Ag2Al2Se3S (space group C2) by HSE06 hybrid DFT => avg. distance from S to its 4 NNs 2.420 angstrom, avg. distance from Se to its 4 NNs 2.534 angstrom